Co3Cu5 (space group Pmm2)
functional: PBEsol+DMFT
electronic heat capacity coefficient γ: 75.704 mJ/(mol K²)

ZrRu2Ge (space group P4/mmm)
functional: PET-OMAD-S (machine-learned potential)
entropy at 298.15 K: 122.48 J/(mol K)

Pd3Au2Zn (space group Cmmm)
functional: r²SCAN
energy above hull: 10 meV/atom
cohesive energy: 3.73 eV/atom
states at Fermi level: 0.19 per eV per atom
unenhanced Sommerfeld coefficient: 2.70 mJ/(mol K²)
density: 13.85 g/cm³
formation energy with spin-orbit coupling: -0.295 eV/atom

Ni3Pt4Cu (space group Pmma)
functional: r²SCAN
energy above hull: 33 meV/atom
cohesive energy: 5.18 eV/atom
states at Fermi level: 0.89 per eV per atom
unenhanced Sommerfeld coefficient: 16.80 mJ/(mol K²)
density: 16.01 g/cm³
formation energy with spin-orbit coupling: -0.102 eV/atom

Ag5TeSe4 (space group P-1)
functional: r²SCAN
energy above hull: 104 meV/atom
cohesive energy: 2.68 eV/atom
states at Fermi level: 0.12 per eV per atom
unenhanced Sommerfeld coefficient: 2.8 mJ/(mol K²)
density: 6.88 g/cm³
formation energy with spin-orbit coupling: 0.000 eV/atom

amorphous W-Ti (28 at.% Ti, balance W)
functional: r²SCAN
remark: a learned potential made the glass; some cells are partly ordered
vibrational entropy at 300 K: 4.27 k_B per atom
zero-point energy: 29.2 meV/atom

YHfCu6 (space group Pmm2)
functional: r²SCAN
energy above hull: 64 meV/atom
cohesive energy: 4.36 eV/atom
states at Fermi level: 0.52 per eV per atom
unenhanced Sommerfeld coefficient: 9.76 mJ/(mol K²)
density: 8.98 g/cm³
formation energy with spin-orbit coupling: -0.133 eV/atom

CaMg2P2 (space group P-3m1)
functional: r²SCAN
isochoric heat capacity (50 K): 15.5 J/(mol K)
isochoric heat capacity (100 K): 56.0 J/(mol K)
isochoric heat capacity (200 K): 97.5 J/(mol K)
isochoric heat capacity (298 K): 111.0 J/(mol K)
isochoric heat capacity (600 K): 121.0 J/(mol K)
isochoric heat capacity (1000 K): 123.5 J/(mol K)

Ti2PSb (space group P63/mmc), -2% uniaxial deformation along [11-20]
functional: PBEsol+DMFT
electronic heat capacity coefficient γ: 4.268 mJ/(mol K²)

Ag4In3 (space group I4/mmm)
functional: r²SCAN
energy above hull: 44 meV/atom
cohesive energy: 2.68 eV/atom
states at Fermi level: 0.29 per eV per atom
unenhanced Sommerfeld coefficient: 4.76 mJ/(mol K²)
density: 9.19 g/cm³

antiperovskite Ti3InC
functional: r²SCAN
vibrational entropy (50 K): 7.0 J/(mol K)
vibrational entropy (100 K): 32.0 J/(mol K)
vibrational entropy (200 K): 82.5 J/(mol K)
vibrational entropy (298 K): 121.5 J/(mol K)
vibrational entropy (600 K): 200.5 J/(mol K)
vibrational entropy (1000 K): 262.0 J/(mol K)

amorphous Si-Mg-O (cation ratio Si:Mg = 75:25)
functional: r2SCAN+rVV10
remark: a learned potential made the glass
vibrational entropy at 300 K: 1.74 k_B per atom
zero-point energy: 98.5 meV/atom

SrYGa3 (space group Cmcm)
functional: r²SCAN
energy above hull: 44 meV/atom
cohesive energy: 3.51 eV/atom
states at Fermi level: 0.52 per eV per atom
unenhanced Sommerfeld coefficient: 6.10 mJ/(mol K²)
density: 5.18 g/cm³

FePt2 (space group C2/m)
functional: r²SCAN
energy above hull: 43 meV/atom
cohesive energy: 5.61 eV/atom
states at Fermi level: 0.49 per eV per atom
unenhanced Sommerfeld coefficient: 3.48 mJ/(mol K²)
density: 16.97 g/cm³
formation energy with spin-orbit coupling: -0.246 eV/atom

LaCu2As2O4Te2 (space group C2/m)
functional: r²SCAN
energy above hull: 79 meV/atom
cohesive energy: 4.41 eV/atom
states at Fermi level: 0.18 per eV per atom
unenhanced Sommerfeld coefficient: 4.7 mJ/(mol K²)
density: 5.71 g/cm³
formation energy with spin-orbit coupling: -1.377 eV/atom

Y5Si4 (space group Pnma)
functional: r²SCAN
energy above hull: 12 meV/atom
cohesive energy: 5.20 eV/atom
states at Fermi level: 0.70 per eV per atom
unenhanced Sommerfeld coefficient: 14.76 mJ/(mol K²)
density: 4.40 g/cm³
experiment: Y5Si4 (phase not stated): density 4.51 g/cm³ (X-ray)